DFT results

We ran r²SCAN on Al2TiO5 (Pnnm) (under 10 GPa) and found that its electron effective mass is 2.11 m_e.